PET-OMat-S (machine-learned potential) run on tetragonal RuMnSrP2 (No. 119) (remark: not the ground state) finished: ΔH_f = -0.84 eV atom⁻¹
MACE-MPA-0 (machine-learned potential) run on Ge4Sn2SeTe5 (P3m1) finished: ΔH_f = -0.19 eV atom⁻¹
DFT (r2SCAN) run on orthorhombic ZnPdSc (No. 63) finished: ΔH_f = -0.74 eV atom⁻¹
DFT (r2SCAN) run on Sc2NiSi2 (P4/mbm) finished: ΔH_f = -0.82 eV atom⁻¹
DFT (r2SCAN) run on tetragonal ZnIrHf2 (No. 123) finished: ΔH_f = -0.61 eV atom⁻¹
r²SCAN+U+rVV10 run on triclinic VAuTlCl6 (No. 1) finished: ΔH_f = -0.97 eV atom⁻¹
PET-MAD-S 1.6 (machine-learned potential) run on Ba2Ag2BiSb (P-6m2), 1 + 1 superlattice finished: ΔH_f = -0.88 eV atom⁻¹
DFT (r2SCAN) run on alpha-LiIO3 finished: ΔH_f = -1.00 eV atom⁻¹ [lab value: formation enthalpy = -122.35 kcal/mol, or -1.0611 eV/atom (298 K)]
hybrid DFT (HSE06) run on Sc3Sb2Te (P-3m1) finished: ΔH_f = -1.21 eV atom⁻¹
MACE-MPA-0 (machine-learned potential) run on monoclinic SrEuSb2As2 (No. 6) finished: ΔH_f = -0.76 eV atom⁻¹
DFT (r2SCAN) run on Sc5IrAl4 (P4/mmm) finished: ΔH_f = -0.61 eV atom⁻¹
r²SCAN+rVV10 run on HgSnSbP (Cc) finished: ΔH_f = 0.03 eV atom⁻¹
DFT (r2SCAN) run on hexagonal Nb4C2AsS (No. 187) finished: ΔH_f = -0.84 eV atom⁻¹
B3LYP run on α-Fe2O3 (No. 167) finished: ΔH_f = -1.78 eV atom⁻¹ [lab value: formation enthalpy = -1.704 eV/atom (hematite, 298 K)]
DFT (r2SCAN) run on hexagonal SnGa5SrBa4 (No. 187) finished: ΔH_f = -0.61 eV atom⁻¹
r²SCAN+rVV10 run on monoclinic CrTeSe (No. 12) finished: ΔH_f = -0.48 eV atom⁻¹
DFT (r2SCAN) run on rhombohedral LuHI (No. 166) (remark: doubtful: it includes the strain energy of another functional's geometry) finished: ΔH_f = -1.15 eV atom⁻¹
r²SCAN+rVV10 run on orthorhombic TcCd31Te24Se8 (No. 35) finished: ΔH_f = -0.52 eV atom⁻¹
r²SCAN+rVV10 run on C4H10Cl2S2Zn (P21/c) finished: ΔH_f = -0.37 eV atom⁻¹
r²SCAN+rVV10 run on orthorhombic MoSr2O5 (No. 19) finished: ΔH_f = -2.89 eV atom⁻¹
DFT (r2SCAN) run on orthorhombic Ir2CoMo (No. 38) finished: ΔH_f = -0.23 eV atom⁻¹
r²SCAN+U run on monoclinic TaU3Rb2O12 (No. 12) finished: ΔH_f = -3.10 eV atom⁻¹
DFT (r2SCAN) run on monoclinic ZrHfNaN3 (No. 12) finished: ΔH_f = -1.63 eV atom⁻¹
DFT (r2SCAN) run on Sr0.5Ba0.5NbO3 (Pm-3m), random alloy finished: ΔH_f = -3.10 eV atom⁻¹